First-principles data

Calculations on MgSnO$_2$F$_2$ (Pmmm, no. 47) (element: Sn) with r2SCAN, harmonic yield a r2SCAN ratio of the top to the bottom of the first phonon gap (1 if gapless) of 1.02, a r2SCAN-calculated energy of zero-point motion of 64.5 meV per atom, a lattice vibrational entropy (r2SCAN, T = 298 K) of 114.0 J/(mol K), a mean vibration frequency of tin atoms with the r²SCAN meta-GGA of 215 cm⁻¹, a ⟨F⟩_Sn (r²SCAN) of 458 N/m and a r2SCAN rms vibrational amplitude of Sn per Cartesian direction at 0 K of 0.0303 Å.

With r2SCAN+U, we obtain for V$_6$O$_{13}$ (C2/m, no. 12) an E above hull of 0.0 meV per atom, a DOS at the Fermi level of 0.10 per eV per atom, a bare Sommerfeld coefficient of 4.4 mJ/(mol K²) and a density ρ of 3.92 g/cc. Experiment gives it a density of 3.92 g/cm³.

Calculations on CoSc$_2$IrO$_8$ (Cmmm, no. 65) with r2SCAN+U yield a heat capacity C$_v$ at 50 K of 25 J/(mol K), a heat capacity C$_v$ at 100 K of 85 J/(mol K), a heat capacity C$_v$ at 200 K of 179 J/(mol K), a heat capacity C$_v$ at 298 K of 228 J/(mol K), a heat capacity C$_v$ at 600 K of 277 J/(mol K) and a heat capacity C$_v$ at 1000 K of 292 J/(mol K).

Calculations on YN (P6$_3$/mmc, no. 194) with GGA-PBEsol yield a lowest zone-centre optic mode frequency (negative when imaginary) of 119.5 cm⁻¹, an isotropically averaged linear thermal expansion coefficient (TEC) at 300 K of 6.184 ppm/K, a linear thermal expansion coefficient perpendicular to the c axis at 300 K of 4.626 ppm/K, a linear thermal expansion coefficient parallel to the c axis at 300 K of 9.298 ppm/K, an overall Grueneisen parameter (T = 300 K) of 1.270 and an isobaric heat capacity at 300 K of 41.02 J/(mol K). Experimentally, YN (Fm-3m) has a heat capacity of 39.3 J/(mol K) (298 K).